Computed values

r2SCAN predicts that PdAg₂Cl₂F₂ (space group Cmce) has a distance to the next valence band of 0.35 eV.

r2SCAN+rVV10 gives Rb3HoSc2Te6 (space group C2/m) a distance to the next valence band of 0.00 eV.

r2SCAN+rVV10 predicts that C₁₈H₁₀F₆ (space group P1̄) has a distance to the next valence band of 1.41 eV.

r2SCAN+rVV10 predicts that Tl₃BrCl₂ (space group Immm) has a distance to the next valence band of 0.62 eV.

r2SCAN gives wurtsalt ZrZnN₂ a distance to the next valence band of 0.00 eV.

r2SCAN predicts that TlHPO₃ (space group P2₁/c) has a distance to the next valence band of 0.00 eV.